DFT results

MgZnSn2As4 in I-4, interstitial H, in the growth that favours it most / r²SCAN+rVV10 with HSE06 band edges (remark: further charges may be stable) / defect formation energy ΔHD,q (q = +1, EF = EV): 0.88 eV / defect formation energy ΔHD,q (q = -1, EF = EV): 2.71 eV
orthorhombic MoO₃ in Pna2₁, O self-interstitial, in the growth that favours it most / r²SCAN with HSE06 band edges / defect formation energy ΔHD,q (q = +2, EF = EV): 0.05 eV / defect formation energy ΔHD,q (q = +1, EF = EV): 1.03 eV / defect formation energy ΔHD,q (q = 0, EF = EV): 2.91 eV / defect formation energy ΔHD,q (q = -1, EF = EV): 5.95 eV / defect formation energy ΔHD,q (q = -2, EF = EV): 7.50 eV
rhombohedral Ag₃As₂K₃ in R3̄m, vacancy on the K sublattice, site 3a at 0 0 0, in the growth that favours it most / r²SCAN+rVV10 with HSE06 band edges / defect formation energy ΔHD,q (q = 0, EF = EV): 1.44 eV / defect formation energy ΔHD,q (q = -1, EF = EV): 1.52 eV
triclinic NbS₃, substitutional N on the S site, site 2i at 0.04 0.13 0.84, in the growth that favours it most / r²SCAN+rVV10 with HSE06 band edges / defect formation energy ΔHD,q (q = +1, EF = EV): 1.43 eV / defect formation energy ΔHD,q (q = 0, EF = EV): 1.93 eV / defect formation energy ΔHD,q (q = -1, EF = EV): 2.85 eV
monoclinic AgCaLaTe₃ in P2₁/m, substitutional vanadium on the Ca site, in the growth that favours it most / r²SCAN+rVV10 with HSE06 band edges (remark: further charges may be stable) / defect formation energy ΔHD,q (q = +2, EF = EV): 0.77 eV / defect formation energy ΔHD,q (q = +1, EF = EV): 0.35 eV / defect formation energy ΔHD,q (q = 0, EF = EV): 0.52 eV
orthorhombic CdCu₂S₂SiTe₂ in Fmm2, substitutional F on the S site, in the growth that favours it most / r²SCAN with HSE06 band edges / defect formation energy ΔHD,q (q = +1, EF = EV): 0.62 eV / defect formation energy ΔHD,q (q = 0, EF = EV): 1.77 eV / defect formation energy ΔHD,q (q = -1, EF = EV): 3.40 eV
orthorhombic CuErS₂ in Pnma, vacancy on the Er sublattice, in the growth that favours it most / r²SCAN with HSE06 band edges / defect formation energy ΔHD,q (q = -3, EF = EV): 4.93 eV
Sr5SeS4 in C2/m, F on S's site, site 4i at 0.2 0 0.3, in the growth that favours it most / r²SCAN+rVV10 with HSE06 band edges (remark: further charges may be stable) / defect formation energy ΔHD,q (q = +1, EF = EV): -1.99 eV / defect formation energy ΔHD,q (q = 0, EF = EV): 1.25 eV
Ba3Al3As5 in R-3c, Tm on Ba's site, site 6a at 0 0 0.25, in the growth that favours it most / r²SCAN+rVV10 with HSE06 band edges / defect formation energy ΔHD,q (q = +1, EF = EV): 0.37 eV / defect formation energy ΔHD,q (q = 0, EF = EV): 2.07 eV
tetragonal Ca₂GeN₄Si in I4̄, vacancy on the Ge sublattice, in equilibrium with the phases into which the crystal would decompose / r²SCAN with HSE06 band edges (remark: further charges may be stable) / defect formation energy ΔHD,q (q = -2, EF = EV): 10.78 eV / defect formation energy ΔHD,q (q = -3, EF = EV): 12.67 eV / defect formation energy ΔHD,q (q = -4, EF = EV): 15.37 eV
orthorhombic B₁₂C₂Mg, vacancy on the Mg sublattice, in the growth that favours it most / r²SCAN with HSE06 band edges / defect formation energy ΔHD,q (q = -2, EF = EV): 3.37 eV
tetragonal BeCd₄S₅ in I4̄, Cd self-interstitial, in the growth that favours it most / r²SCAN with HSE06 band edges / defect formation energy ΔHD,q (q = +2, EF = EV): -1.21 eV / defect formation energy ΔHD,q (q = 0, EF = EV): 3.22 eV
orthorhombic AuBaLaSe₂Te in Cmcm, vacancy on the Te sublattice, in the growth that favours it most / r²SCAN+rVV10 with HSE06 band edges (remark: further charges may be stable) / defect formation energy ΔHD,q (q = +2, EF = EV): 1.57 eV / defect formation energy ΔHD,q (q = +1, EF = EV): 2.03 eV / defect formation energy ΔHD,q (q = 0, EF = EV): 1.77 eV
tetragonal Ag₅O₄PSe in P4/nmm, substitutional Cl on the O site, in the growth that favours it most / r²SCAN with HSE06 band edges (remark: further charges may be stable) / defect formation energy ΔHD,q (q = 0, EF = EV): 2.14 eV
triclinic Al₄Ba₃O₉ in P1̄, Al self-interstitial, in the growth that favours it most / r²SCAN with HSE06 band edges (remark: further charges may be stable) / defect formation energy ΔHD,q (q = +3, EF = EV): -6.92 eV / defect formation energy ΔHD,q (q = +2, EF = EV): -4.72 eV / defect formation energy ΔHD,q (q = +1, EF = EV): -1.54 eV
skutterudite As₃Co, substitutional P on the As site, in the growth that favours it most / r²SCAN with HSE06 band edges / defect formation energy ΔHD,q (q = 0, EF = EV): 0.16 eV
monoclinic CuNb₃O₈ in P2₁/c, vacancy on the O sublattice, site 4e at 0.15 0.07 0.45, in the growth that favours it most / r²SCAN with HSE06 band edges (remark: further charges may be stable) / defect formation energy ΔHD,q (q = +2, EF = EV): 1.78 eV / defect formation energy ΔHD,q (q = 0, EF = EV): 3.73 eV / defect formation energy ΔHD,q (q = -2, EF = EV): 6.57 eV
monoclinic O₄WZn₂ in C2/c, Zn self-interstitial, in the growth that favours it most / r²SCAN with HSE06 band edges (remark: further charges may be stable) / defect formation energy ΔHD,q (q = 0, EF = EV): 1.83 eV
orthorhombic AuNa₂Sb in Cmcm, substitutional C on the Sb site, in the growth that favours it most / r²SCAN+rVV10 with HSE06 band edges (remark: further charges may be stable) / defect formation energy ΔHD,q (q = +3, EF = EV): 4.32 eV / defect formation energy ΔHD,q (q = +2, EF = EV): 3.57 eV / defect formation energy ΔHD,q (q = +1, EF = EV): 3.48 eV / defect formation energy ΔHD,q (q = 0, EF = EV): 3.69 eV / defect formation energy ΔHD,q (q = -1, EF = EV): 4.39 eV
wurtzite ZnO in P63mc, Si on O's site, in the growth that favours it most / r²SCAN with HSE06 band edges (remark: further charges may be stable) / defect formation energy ΔHD,q (q = +1, EF = EV): 3.80 eV / defect formation energy ΔHD,q (q = 0, EF = EV): 6.29 eV
tetragonal Li₈N₂Se in I4₁md, substitutional Fe on the Li site, site 4a at 0 0 0.42, in the growth that favours it most / r²SCAN with HSE06 band edges / defect formation energy ΔHD,q (q = +3, EF = EV): -1.72 eV / defect formation energy ΔHD,q (q = +2, EF = EV): -1.31 eV / defect formation energy ΔHD,q (q = +1, EF = EV): -0.47 eV / defect formation energy ΔHD,q (q = 0, EF = EV): 1.15 eV / defect formation energy ΔHD,q (q = -1, EF = EV): 4.59 eV
InGa3N4 in Cm, Sn on In's site, in equilibrium with the phases into which the crystal would decompose / r²SCAN with HSE06 band edges (remark: further charges may be stable) / defect formation energy ΔHD,q (q = +1, EF = EV): -1.55 eV / defect formation energy ΔHD,q (q = 0, EF = EV): 0.61 eV
tetragonal GeN₄SiZn₂ in I4̄, substitutional P on the Si site, in equilibrium with the phases into which the crystal would decompose / r²SCAN with HSE06 band edges / defect formation energy ΔHD,q (q = +1, EF = EV): -2.26 eV / defect formation energy ΔHD,q (q = 0, EF = EV): 1.70 eV
tetragonal CuGaS₄Zn₂ in I4̄2m, substitutional Al on the Zn site, in the growth that favours it most / r²SCAN with HSE06 band edges / defect formation energy ΔHD,q (q = +1, EF = EV): -1.02 eV / defect formation energy ΔHD,q (q = -1, EF = EV): 4.19 eV / defect formation energy ΔHD,q (q = -2, EF = EV): 7.66 eV